Calculated properties

According to HSE06, monoclinic RbHgCl3 [#12] has a theoretical band gap of 4.05 eV.

At the MACE-MPA-0 (machine-learned potential) level, triclinic AgZn3InO5 [#1] shows a volume of 14.0 Å³/atom.